Calculated properties

BiFeO$_{3}$ in Pbam by r2SCAN+U → rigidity modulus 52.4 GPa, elastic modulus (E) 133 GPa
RbAlTiO$_{4}$ in P2$_{1}$/m by r2SCAN+rVV10 → rigidity modulus 43.3 GPa, elastic modulus (E) 113 GPa
Er$_{3}$Nb$_{2}$B$_{10}$ in P6/mmm by DFT-PBE → rigidity modulus 208 GPa, elastic modulus (E) 472 GPa
Hf$_{2}$TaB$_{6}$ in P6/mmm by DFT-PBE → rigidity modulus 222.9 GPa, elastic modulus (E) 523 GPa
NaAu(SH)$_{2}$ in C2 by DFT-r2SCAN → rigidity modulus 4 GPa, elastic modulus (E) 12 GPa
Cs$_{2}$KAu$_{3}$Bi$_{2}$ in R-3m by r2SCAN+rVV10 → rigidity modulus 9 GPa, elastic modulus (E) 23.6 GPa
Ba$_{2}$Ge in Pnma by r2SCAN+rVV10 → rigidity modulus 13 GPa, elastic modulus (E) 33 GPa
BaCuP in P6$_{3}$/mmc by DFT-r2SCAN → rigidity modulus 41 GPa, elastic modulus (E) 100 GPa
ErNb$_{4}$C$_{5}$ in I4/m by DFT-r2SCAN → rigidity modulus 192 GPa, elastic modulus (E) 467 GPa
Na$_{3}$NbO$_{4}$ in Pmn2$_{1}$ by DFT-r2SCAN → rigidity modulus 16.3 GPa, elastic modulus (E) 44 GPa
Mg$_{3}$Pb in Pm-3m by DFT-r2SCAN → rigidity modulus 22 GPa, elastic modulus (E) 56 GPa
FeO$_{2}$ in Pbca by r2SCAN+U → rigidity modulus 75.1 GPa, elastic modulus (E) 199 GPa
PbFCl-type EuBrF in P4/nmm by r2SCAN+rVV10 → rigidity modulus 27 GPa, elastic modulus (E) 68 GPa
Ru2AlSi in Fm-3m by DFT-PBE → rigidity modulus 110 GPa, elastic modulus (E) 285 GPa
Ti$_{4}$Mo$_{2}$Al$_{3}$ in P-31m by DFT-PBE → rigidity modulus 52.6 GPa, elastic modulus (E) 141 GPa
NbNiGa in Cmcm by DFT-r2SCAN → rigidity modulus 101 GPa, elastic modulus (E) 258 GPa
Tl$_{2}$PbZrSe$_{4}$ in C2/c by r2SCAN+rVV10 → rigidity modulus 24 GPa, elastic modulus (E) 60 GPa
Ni$_{2}$In$_{3}$Sn in Fmm2 by DFT-r2SCAN → rigidity modulus 35 GPa, elastic modulus (E) 94 GPa
zincblende BP by DFT-PBE → rigidity modulus 162 GPa, elastic modulus (E) 364 GPa; vs experiment: shear modulus = 136 GPa, Young's modulus = 324 GPa
YSbTe in P4/nmm by DFT-r2SCAN → rigidity modulus 30 GPa, elastic modulus (E) 78 GPa
RbAuSe in Cmcm by r2SCAN+rVV10 → rigidity modulus 8 GPa, elastic modulus (E) 21 GPa
V3AsN in Cmcm by DFT-r2SCAN → rigidity modulus 79.8 GPa, elastic modulus (E) 205 GPa
Sc$_{3}$OsAl$_{5}$ in P-62m by DFT-r2SCAN → rigidity modulus 63 GPa, elastic modulus (E) 156 GPa
Nd$_{2}$MgMo$_{2}$O$_{10}$ in P2$_{1}$/c by r2SCAN+rVV10 → rigidity modulus 47 GPa, elastic modulus (E) 115 GPa
Y3C2 in P-3m1 by DFT-r2SCAN → rigidity modulus 29 GPa, elastic modulus (E) 75 GPa
Ni2TiAl in Fm-3m by DFT-r2SCAN → rigidity modulus 71 GPa, elastic modulus (E) 189 GPa; vs experiment: Ni2TiAl (phase not stated): Young's modulus = 262.3 GPa (reaction phase in brazed joint, nanoindentation)
NaCaCu$_{2}$P$_{2}$ in P6$_{3}$/mmc by DFT-r2SCAN → rigidity modulus 34 GPa, elastic modulus (E) 85 GPa
EuAlSi in P6$_{3}$/mmc by DFT-r2SCAN → rigidity modulus 49 GPa, elastic modulus (E) 117 GPa
NbAu$_{2}$ in P6/mmm by DFT-r2SCAN → rigidity modulus 70 GPa, elastic modulus (E) 187 GPa
LaIrCuGe$_{2}$ in P4/nmm by DFT-PBE → rigidity modulus 41 GPa, elastic modulus (E) 109 GPa
RbCoO$_{2}$ in R-3m by DFT-PBE → rigidity modulus 73 GPa, elastic modulus (E) 183 GPa
CaMg$_{2}$F$_{6}$ in P-31m by DFT-r2SCAN → rigidity modulus 40 GPa, elastic modulus (E) 103 GPa